Task: estimate the HSE06 hybrid DFT result for a Cu dopant on an In site (CuIn) in melt-quenched amorphous O<sub>0.5714</sub>In<sub>0.1429</sub>Ga<sub>0.1429</sub>Zn<sub>0.1429</sub> (mean over sites) (remark: this method missed its lab check; a learned potential made the glass; only 1 of 6 sites gave a value).
Answer: ε_vert(+1→0) − E_VBM 3.18 eV, vertical transition level (+1 → 0), depth below the conduction band minimum -0.48 eV, ε_vert(-1→-2) − E_VBM 4.02 eV and vertical transition level (-1 → -2), depth below the conduction band minimum -1.52 eV

Q: What does HSE06 hybrid DFT give for the Sb_Nb defect in a-O71.43Nb28.57 (site-to-site average) (remark: this method missed its lab check; a learned potential made the glass)?
A: The ε_vert(-1→0) − E_VBM is 2.09 eV, the vertical transition level (-1 → 0), depth below the conduction band minimum is 2.23 eV, the ε_vert(-1→-2) − E_VBM is 4.01 eV, the vertical transition level (-1 → -2), depth below the conduction band minimum is 0.30 eV, the ε_vert(-2→-1) − E_VBM is 1.03 eV and the vertical transition level (-2 → -1), depth below the conduction band minimum is 3.30 eV.

Task: estimate the HSE06 hybrid DFT result for the Co_i defect in a-O60Al40 (site-to-site average) (remark: this method missed its lab check; a learned potential made the glass).
Answer: ε_vert(0→+1) − E_VBM 2.80 eV and vertical transition level (0 → +1), depth below the conduction band minimum 2.66 eV

Q: What does HSE06 hybrid DFT give for the Au_Al defect in a-Al42.86O42.86N14.29 (site-to-site average) (remark: this method missed its lab check in oxides; a learned potential made the glass)?
A: The ε_vert(-2→-1) − E_VBM is 1.16 eV and the vertical transition level (-2 → -1), depth below the conduction band minimum is 3.37 eV.

Task: estimate the HSE06 hybrid DFT result for the Se_In defect in a-O60In40 (site-to-site average) (remark: this method missed its lab check; a learned potential made the glass; only 2 of 6 sites gave a value).
Answer: ε_vert(+1→+2) − E_VBM -0.40 eV and vertical transition level (+1 → +2), depth below the conduction band minimum 2.55 eV

Q: What does HSE06 hybrid DFT give for the Mg_Ta defect in a-O71.43Ta28.57 (site-to-site average) (remark: this method missed its lab check; a learned potential made the glass)?
A: The ε_vert(-2→-3) − E_VBM is 3.46 eV, the vertical transition level (-2 → -3), depth below the conduction band minimum is 1.43 eV, the ε_vert(-3→-2) − E_VBM is 0.37 eV and the vertical transition level (-3 → -2), depth below the conduction band minimum is 4.48 eV.

Task: estimate the HSE06 hybrid DFT result for the Cl_i defect in a-O66.67Ti33.33 (site-to-site average) (remark: this method missed its lab check; a learned potential made the glass; only 3 of 6 sites gave a value).
Answer: ε_vert(-1→0) − E_VBM 0.38 eV and vertical transition level (-1 → 0), depth below the conduction band minimum 3.85 eV

Q: What does HSE06 hybrid DFT give for the C_Si defect in a-O66.67Hf16.67Si16.67 (site-to-site average) (remark: this method missed its lab check; a learned potential made the glass)?
A: The ε_vert(-2→-1) − E_VBM is 1.38 eV and the vertical transition level (-2 → -1), depth below the conduction band minimum is 4.58 eV.